{"formula": "La4 Pd3 Pt3 Y2", "sg": "#139", "xc": "optB88-vdW", "computed band gap [eV]": 0.0}
{"formula": "ordered Ge0.25Si0.75", "sg": "#156", "xc": "B1WC", "computed band gap [eV]": 1.1}
{"formula": "Bi1 H1 Na4", "sg": "#12", "xc": "hybrid DFT (HSE06)", "computed band gap [eV]": 1.2}
{"formula": "Ge3 Se2 Te1", "sg": "#11", "xc": "hybrid DFT (HSE06)", "computed band gap [eV]": 0.5}
{"formula": "I6 In3 La1", "sg": "#14", "xc": "hybrid DFT (HSE06)", "computed band gap [eV]": 2.8}
{"formula": "As1 Ba2 Ga1 N1", "sg": "#11", "xc": "hybrid DFT (HSE06)", "computed band gap [eV]": 0.0}
{"formula": "Ag2 Rh1 Se5 Si1", "sg": "#11", "xc": "r2SCAN+rVV10", "computed band gap [eV]": 0.9}
{"formula": "Ag1 Bi5 Nb4 O18", "sg": "#8", "xc": "hybrid DFT (HSE06)", "computed band gap [eV]": 3.6}